compound  space group  system  functional  remark  result
zincblende MgSe  -  biaxially strained by -0.75% in the (110) plane  DFT-r2SCAN  -  lowest Γ-point phonon frequency excluding acoustic modes (imaginary reported as negative) 276.8 1/cm; directionally averaged lattice thermal conductivity κ_L at 300 K 27.24 W/(m·K); average lattice thermal conductivity of the isotopically pure crystal at 300 K 30.13 W/(m·K)
Cu2ZnSnSe3Te  Cm  biaxially strained by +1.2% in the (001) plane  DFT-PBEsol  -  lowest Γ-point phonon frequency excluding acoustic modes (imaginary reported as negative) 53.46 1/cm
Ni6In5Sn  R32  [0001], [1-100] shear strain component = +2.25%  DFT-r2SCAN  -  lowest Γ-point phonon frequency excluding acoustic modes (imaginary reported as negative) 65.06 1/cm
Ca4Bi6O13  Amm2  P = 20 GPa  DFT-r2SCAN  -  lowest Γ-point phonon frequency excluding acoustic modes (imaginary reported as negative) 59.16 1/cm
InAl3As2Sb2  R3m  at 1.5 GPa  DFT-HSE06  -  lowest Γ-point phonon frequency excluding acoustic modes (imaginary reported as negative) 42.14 1/cm
BaC2  C2/m  fixed CaC2 cell  PET-MAD-S 1.6+D3(BJ) (machine-learned potential)  doubtful: a control may not isolate what it is meant to, or may not be quite as described  lowest Γ-point phonon frequency excluding acoustic modes (imaginary reported as negative) 57.09 1/cm
NiTi  P21/m  +2% uniaxial strain along [100]  DFT-PBEsol  -  lowest Γ-point phonon frequency excluding acoustic modes (imaginary reported as negative) 143.3 1/cm
Ba2YAg5S6  C2/m  +0.5% biaxial strain in the (010) plane  DFT-PBEsol  -  lowest Γ-point phonon frequency excluding acoustic modes (imaginary reported as negative) 36.18 1/cm; average electronic part of the relative permittivity 7.719; directionally averaged long-wavelength refractive index 2.778